Computed values

amorphous Ti90Zn10 oxide | DFT (r2SCAN) (remark: a learned potential made the glass) | static k value 30.076
film of tetragonal CuAl₂(110) on cubic Li₂O(111) | r²SCAN+rVV10 with HSE06 band edges (remark: this method failed a lab check: a barrier's change between two metals on one substrate) | n-type barrier height 3.96 eV | p-type barrier height 2.71 eV
FeAl (space group P4/mmm) | DFT (r2SCAN) | magnetic moment per atom 0.00 μ_B/atom
Rb₂AuI (space group R3̄m) | DFT-PBEsol | softest optical mode frequency at q = 0 (negative if unstable) 41.39 1/cm | relative permittivity εr (electronic contribution, averaged over directions) 3.322 | n∞ (orientational average) 1.823 | optical anisotropy Δn (ne − no) 0.000